Simulation summary

Within r2SCAN, the (111) face of V-Mn-Ni-Pt compound VMnNiPt (#47) (outermost layer VMnNiPt, subsurface VMnNiPt) is found to have a moment within spheres of topmost atoms (Mn) of 3.82 μB, a moment within spheres of topmost atoms (Ni) of 0.53 μB and a moment within spheres of topmost atoms (V) of 2.11 μB.